{"formula": "NS2", "sg": "P4_2nm, no. 102", "xc": "rev-vdW-DF2", "cell volume V (24 atoms) [Å³]": 467.1}
{"formula": "Ca4ZrN3", "sg": "P2_1/m, no. 11", "xc": "r2SCAN", "cell volume V [Å³]": 935.0, "number of formula units Z": 6}
{"formula": "Mg3Ge2CN6", "sg": "C2/m, no. 12", "xc": "PET-OMAD-S (machine-learned potential)", "cell volume V (24 atoms) [Å³]": 290.8}
{"formula": "C2N2S2Se", "sg": "Pnma", "xc": "r2SCAN+D3(BJ)", "cell volume V (28 atoms) [Å³]": 537.7}
{"formula": "AgTaCl6", "sg": "R-3, no. 148", "xc": "LAK", "cell volume V (hexagonal axes) [Å³]": 606.9, "number of formula units Z": 3}
{"formula": "Y5Sn4", "sg": "Cmce, no. 64", "xc": "r2SCAN", "cell volume V (36 atoms) [Å³]": 1032}
{"formula": "SnSi7", "sg": "R3m", "xc": "GFN1-xTB (tight binding)", "cell volume V (hexagonal axes) [Å³]": 552.9, "number of formula units Z": 3, "volume per atom [Å³]": 23.04}
{"formula": "Mg2Ga4O2S5Cl2", "sg": "P-3m1, no. 164", "xc": "r2SCAN", "cell volume V [Å³]": 580.2, "number of atoms in the cell": 30}